crystal  space group  functional  result
monoclinic LiBeBN2  P2/m, No. 10  DFT-r2SCAN  unit cell volume 72.00 Å³; number of formula units Z 2
tetragonal Ti2CrIr2NiGa2  P-4m2, No. 115  DFT-PBEsol  unit cell volume (8 atoms) 107.6 Å³
monoclinic Au3BiSe4  C2/m, No. 12  PET-OMAD-S (machine-learned potential)  volume of the conventional unit cell 357.1 Å³; number of formula units Z 2
W4Hf3Si5  Cm  optB88-vdW  volume of the unit cell 403.9 Å³; number of atoms in the cell 24
tetragonal BaRh2GeP  I4mm, No. 107  PET-OMat-S (machine-learned potential)  cell volume 213.0 Å³; number of formula units Z 2
orthorhombic Al4ZrSiO10  Amm2, No. 38  MACE-MPA-0+D3(BJ) (machine-learned potential)  unit cell volume 330.3 Å³; number of atoms in the cell 32
tetragonal Sr4Mn3ReSi4  I-42m, No. 121  DFT-PBEsol  volume of the unit cell (Z = 2) 556.5 Å³
hexagonal YNiAl  P-62m, No. 189  PET-OMat-S (machine-learned potential)  cell volume V 163.4 Å³; number of atoms in the cell 9